PBEsol predicts that FeCuNi₃ intermetallic in Imm2 has a DOS within ~0.2 eV of EF of 0.976 states/eV per atom, a degree of spin polarisation around EF of -60.65 % and a largest atomic spin magnetic moment of 2.659 μ_B.

r2SCAN predicts that the (110) facet of FeCo₃Al₂ intermetallic in P4/mmm has an O adsorption energy (r2SCAN) of -0.79 eV.